Calculated properties

Q: What does r²SCAN give for Ag2RbF4 [Fddd]?
A: The unit cell volume (Z = 8) is 984.5 Å³.

Task: estimate the HSE06 result for PbS2 [Pnnm].
Answer: unit cell volume (Z = 2) 169.9 Å³

Task: estimate the PBEsol result for Al3InSc4N8 [R3m].
Answer: unit cell volume (hexagonal axes, 48 atoms) 492.5 Å³ and volume per atom 10.26 Å³

Task: estimate the LDA result for Sc2MgSeSTe2 [P1].
Answer: conventional cell volume (Z = 1) 208.7 Å³ and volume per atom 29.81 Å³

Q: What does HISS give for AlPtRuTi [I-4m2]?
A: The cell volume is 112.6 Å³ and the number of formula units Z is 2.

Q: What does PBEsol give for Mo4Si3Ge [C2/m] (remark: doubtful: it relaxed to a cell whose proportions differ from the given one's by over 8%)?
A: The unit cell volume is 233.7 Å³ and the number of formula units Z is 2.

Q: What does HSE06 give for Pb6SiO8 [F-43m]?
A: The volume of the unit cell is 1218 Å³, the number of formula units Z is 4 and the volume per atom is 20.30 Å³.

Q: What does PBE+D3(BJ) give for BiSb3Se2Te4 [Pm]?
A: The cell volume (Z = 1) is 301.4 Å³.

Q: What does r²SCAN give for TaWMo2 [P2/m]?
A: The unit-cell volume (Z = 1) is 65.00 Å³.

Q: What does r2SCAN+rVV10 give for Re2HgO8 [P-3]?
A: The volume of the conventional unit cell (Z = 1) is 190.1 Å³.

Task: estimate the HSE06 result for SnGe2C4Si [Ama2].
Answer: unit cell volume (32 atoms) 396.1 Å³

Task: estimate the PBEsol result for CuRuZr4 [P4/mmm].
Answer: unit cell volume 112.0 Å³ and number of formula units Z 1